Compound, Symmetry, Case, Method, Remark, Result
Nb1 S6 Ta2, "C2/m, no. 12", -, r2SCAN+rVV10, "metallic, and in good metals electrons carry most of the heat", K/G 1.76; longitudinal wave velocity 3.69 km s⁻¹; shear wave velocity 2.10 km s⁻¹; average elastic wave velocity vm 2.33 km s⁻¹; θ_Debye 255 K; minimum lattice thermal conductivity 0.59 W/(m·K)
As4 Mo2 Ta1 W1, "Pmm2, no. 25", -, PET-MAD-S 1.6 (machine-learned potential), -, average volume per atom 16.5 Å^3/atom
Ba1 Ni1 O5 Y2 (1 0 0), "Immm, no. 71", slab thickness = 5.6 Å, PBEsol+DMFT, not the ground state, maximum long-time d-shell magnetic moment in the paramagnetic phase 1.891 Bohr magnetons; largest instantaneous d-electron local moment 1.923 Bohr magnetons
Cu1 La1 Se1 Te1, "R-3m, no. 166", -, PBEsol, -, enthalpy of formation -1.08 eV/atom
Ag7 Au3 In2, "Cmmm, no. 65", -, r2SCAN, -, total DOS at the Fermi energy calculated with SOC 0.27 per eV per atom
Ag4 Ca3 Mg7, "C2/m, no. 12", "Pb_Mg center (site 4 of 4), 1 of 21 replaced", r2SCAN, -, a 16.89 Å; lattice parameter b 4.549 Å; lattice constant c 10.51 Å; average of the 3 shortest interatomic distances from the doping site 2.963 Å; atomic volume change ΔΩ/Ω0 0.334 %
MnCo5, P-3m1, "double counting: fixed, bands: r2scan, kelvin: 600, wavelength: 5000", "r2SCAN+DMFT at 600 K with a fixed double counting, paramagnetic, from the conductivity under 0.5 eV", -, plasma energy ħω_p from σ1(ω) below 0.5 eV in dynamical mean-field theory 5.45 eV
As1 Ge2 P3 Zn2, "C2, no. 5", V_Ge center, r2SCAN with HSE06 band edges, -, emission bandwidth at 300 K for hole capture by a center of charge -2 0.32 eV